According to PET-OMat-S (machine-learned potential), Zr4VC3N2 (No. 166) has a volume of 11.9 Å³/atom.